Computed values

Formula & Space group & System & Functional & Remark & Result \\
\hline
Cr2CO & No. 187 & - & PBE & doubtful & lowest optical-branch frequency at the BZ center (negative for an imaginary mode) 209.0 cm^-1 \\
SiSe2 & P3221 & - & PBEsol & - & lowest optical-branch frequency at the BZ center (negative for an imaginary mode) 32.51 cm^-1 \\
TiHfC & No. 160 & - & PET-OMAD-S (machine-learned potential) & - & lowest optical-branch frequency at the BZ center (negative for an imaginary mode) 197.4 cm^-1 \\
rock-salt TiC & - & (110) in-plane biaxial strain of +1.6% & GFN1-xTB (tight binding) & - & lowest optical-branch frequency at the BZ center (negative for an imaginary mode) 333.0 cm^-1 \\
In2Zn & No. 225 & - & PBEsol & - & lowest optical-branch frequency at the BZ center (negative for an imaginary mode) 102.8 cm^-1; electron mean free path at 300 K 11.41 nm \\
Zn3MgO4 & No. 115 & under uniaxial strain of +1.5% in the [110] direction & PBEsol & - & lowest optical-branch frequency at the BZ center (negative for an imaginary mode) 102.0 cm^-1 \\
AlSc5Y2N8 & No. 123 & - & PBEsol & - & lowest optical-branch frequency at the BZ center (negative for an imaginary mode) -223.1 cm^-1 \\
antifluorite Li2S & Fm-3m & - & PET-OMAD-S (machine-learned potential) & - & lowest optical-branch frequency at the BZ center (negative for an imaginary mode) 331.2 cm^-1 \\
zinc-blende ZnSe & F-43m & +0.8% biaxial strain in the (001) plane & PBE & - & lowest optical-branch frequency at the BZ center (negative for an imaginary mode) 205.6 cm^-1 \\
Fe2Mn & No. 65 & - & MEAM (force field) & - & lowest optical-branch frequency at the BZ center (negative for an imaginary mode) 60.41 cm^-1 \\
CuAgIrAl & No. 156 & - & PBEsol & - & lowest optical-branch frequency at the BZ center (negative for an imaginary mode) 63.41 cm^-1; basal-plane resistivity due to electron-phonon scattering at 300 K 11.10 μΩ·cm; c-axis resistivity due to electron-phonon scattering at 300 K 10.89 μΩ·cm; e-ph coupling constant 0.333; electron mean free path at 300 K 9.567 nm \\
AuCu3-type YIn3 & Pm-3m & +0.5% biaxial strain in the (001) plane & PET-OMat-S (machine-learned potential) & - & lowest optical-branch frequency at the BZ center (negative for an imaginary mode) 84.81 cm^-1 \\
hcp Re & P63/mmc & - & PBE & - & lowest optical-branch frequency at the BZ center (negative for an imaginary mode) 85.72 cm^-1 \\
Mg3NF3 & No. 221 & +2.4% equibiaxial strain in (111), other strain components zero & PET-OMAD-S (machine-learned potential) & - & lowest optical-branch frequency at the BZ center (negative for an imaginary mode) 184.2 cm^-1 \\
HfMo2CN2 & No. 139 & - & SevenNet-l3i5 (machine-learned potential) & - & lowest optical-branch frequency at the BZ center (negative for an imaginary mode) -244.2 cm^-1 \\
SrZn2P2 & P-3m1 & - & PBEsol & - & lowest optical-branch frequency at the BZ center (negative for an imaginary mode) 81.40 cm^-1; average lattice thermal conductivity at 300 K 8.810 W m⁻¹ K⁻¹; phonon thermal conductivity κph in the plane normal to c at 300 K 10.27 W m⁻¹ K⁻¹; lattice contribution to the c-axis thermal conductivity at 300 K 5.897 W m⁻¹ K⁻¹; orientation-averaged phonon thermal conductivity at 300 K for isotopically pure material 9.332 W m⁻¹ K⁻¹ \\
MoWCGe & No. 156 & - & MACE-MPA-0 (machine-learned potential) & - & lowest optical-branch frequency at the BZ center (negative for an imaginary mode) 86.29 cm^-1 \\
MoTiN2 & No. 187 & - & r2SCAN & - & lowest optical-branch frequency at the BZ center (negative for an imaginary mode) 239.2 cm^-1 \\
Mo2CSi & No. 25 & - & PBEsol & - & lowest optical-branch frequency at the BZ center (negative for an imaginary mode) 134.1 cm^-1; e-ph coupling constant 0.525; electron mean free path at 300 K 4.927 nm \\
TaHf2C3 & No. 164 & - & PET-OMAD-S (machine-learned potential) & - & lowest optical-branch frequency at the BZ center (negative for an imaginary mode) 112.4 cm^-1 \\
HfIr3 & Pm-3m & +2.4% biaxial strain in the (001) plane, other dimensions held & PET-OMAD-S (machine-learned potential) & - & lowest optical-branch frequency at the BZ center (negative for an imaginary mode) 114.1 cm^-1 \\
LiTi2 & No. 194 & - & PET-OMat-S (machine-learned potential) & - & lowest optical-branch frequency at the BZ center (negative for an imaginary mode) 121.7 cm^-1 \\
rock-salt TiN & - & -3.6% uniaxial deformation along [110], cell otherwise fixed & GFN1-xTB (tight binding) & - & lowest optical-branch frequency at the BZ center (negative for an imaginary mode) 284.5 cm^-1 \\
ZrSrC4 & No. 12 & - & PBE & - & lowest optical-branch frequency at the BZ center (negative for an imaginary mode) 93.42 cm^-1 \\
NaGe2 & P-3m1 & - & PBEsol & - & lowest optical-branch frequency at the BZ center (negative for an imaginary mode) 108.4 cm^-1 \\
AlAg & No. 164 & - & r2SCAN & - & lowest optical-branch frequency at the BZ center (negative for an imaginary mode) 54.97 cm^-1; basal-plane resistivity due to electron-phonon scattering at 300 K 7.777 μΩ·cm; c-axis resistivity due to electron-phonon scattering at 300 K 9.896 μΩ·cm; e-ph coupling constant 0.337; electron mean free path at 300 K 19.54 nm \\
Pb4S3Se & No. 166 & under uniaxial strain of -2.4% in the [0001] direction & LDA & - & lowest optical-branch frequency at the BZ center (negative for an imaginary mode) 30.89 cm^-1 \\
TaSi2C3 & No. 156 & - & PBEsol & - & lowest optical-branch frequency at the BZ center (negative for an imaginary mode) 83.66 cm^-1 \\
InSc2 & No. 194 & - & PET-OMAD-S (machine-learned potential) & - & lowest optical-branch frequency at the BZ center (negative for an imaginary mode) 62.60 cm^-1 \\
Cu2InAlO4 & R-3m & - & PBEsol & - & lowest optical-branch frequency at the BZ center (negative for an imaginary mode) 48.59 cm^-1 \\
TiMo3 & No. 223 & - & r2SCAN & - & lowest optical-branch frequency at the BZ center (negative for an imaginary mode) 124.1 cm^-1 \\
AlCu2Ru & No. 225 & - & PBEsol & - & lowest optical-branch frequency at the BZ center (negative for an imaginary mode) 185.3 cm^-1 \\